Calculated properties

With r2SCAN meta-GGA, we obtain for cristobalite-type BAsO4 (space group I-4) (remark: signs depend on the cell's orientation) an electronic part of the linear electro-optic coefficient r13 of -0.82 pm/V, an electronic part of the linear electro-optic coefficient r63 of -1.21 pm/V, an electronic part of the linear electro-optic coefficient r51 of -0.80 pm/V and an electronic part of the linear electro-optic coefficient r41 of -1.19 pm/V.
Calculations on BiGaSnO5 (space group C2/c) with r2SCAN shifted to the HSE06 gap yield a threshold energy for direct absorption of 1 per micrometer of 3.77 eV, a calculated absorption onset relative to the band gap of 0.62 eV, a threshold energy for direct absorption of 10 per micrometer of 4.03 eV, a 589 nm absorption coefficient due to k-conserving transitions of 0.00 per μm and an ideal PCE at 0.5 μm absorber thickness (direct transitions only) of 0.7 %.
Calculations on the Mo2NiP (11-1) surface (space group #12) (without spin polarization) with r2SCAN meta-GGA yield a surface energy σ of 2.43 J m⁻².
With r2SCAN meta-GGA, we obtain for YIrSi (space group P4/nmm) an Im ε_inter at ħω = 0.5 eV of 28, an Im ε_inter at ħω = 0.75 eV of 30, an Im ε_inter at ħω = 1 eV of 27, an Im ε_inter at ħω = 1.25 eV of 21, an Im ε_inter at ħω = 1.5 eV of 19 and an Im ε_inter at ħω = 2 eV of 15.
With DFT-LDA, we obtain for In3NAs2 (space group #119) a formation energy from the elements of -0.04 eV/atom.
With r2SCAN+rVV10, we obtain for β-GeSe2 (space group #14) a ΔE_hull of 9 meV atom⁻¹, a cohesive energy of 3.45 eV/atom and a calculated density of 4.34 g/cm^3. In the lab, GeSe2 (P21/c) shows a density of 4.39 g/cm³ (layered, α-GeS2 type). In the lab, GeSe2 (phase not stated) shows a cohesive energy of 3.14 eV per atom (heats of formation).
With r2SCAN meta-GGA, we obtain for LiCuUS4 (space group #44) a magnitude of ms(Cu) with SOC of 0.36 μB and a magnitude of ms(U) with SOC of 1.11 μB.
Calculations on PdSnS3 (space group C2/m) with r2SCAN+rVV10 yield an atomic volume of 23.3 Å3/atom.
Calculations on CaFe2B2 (space group #139) with SOGGA11 yield a net magnetization of 0.00 μB per atom.
Calculations on NbRu2Ni (space group #123) (biaxial ε∥ = -3.6%, (100) plane) with DFT-LDA yield a calculated band gap of 0.00 eV.
Calculations on ScMgNi10 (space group #47) with r2SCAN meta-GGA yield a Sc 3d orbital occupancy per atom of 1.8, a Sc 3d-band center vs. EF (occupied states) of -2.51 eV, a Ni 3d orbital occupancy per atom of 8.9 and a Ni 3d-band center vs. EF (occupied states) of -2.04 eV.
With GFN1-xTB (tight binding), we obtain for Ti3NbCN3 (space group #123) (remark: without LO-TO splitting) a top zone-centre optical mode of 699 cm⁻¹.